DFT results

MgZr₃N in #47 was studied in PET-OMAD-S (machine-learned potential), where its unit cell volume (Z = 1) equals 92.32 Å³.